First-principles data

We ran PET-OMAD-S (machine-learned potential) on C$_3$Nb$_2$W$_2$ [No. 160] and found that its cell volume V (hexagonal axes) is 243.3 Å³ and its number of formula units Z is 3.